DFT results

Compound	Space group	Theory	Result
barium vanadium oxide Ba₂VO₄	No. 14	r2SCAN+U	shear modulus 32.9 GPa; Young's modulus 85.1 GPa; Poisson ratio 0.29; density 5.33 g/cm³; hydrostatic bulk modulus 67.4 GPa; universal anisotropy index 0.35
zirconium niobium carbide Zr₂NbC₃	No. 194	r2SCAN	shear modulus 149 GPa; Young's modulus 374 GPa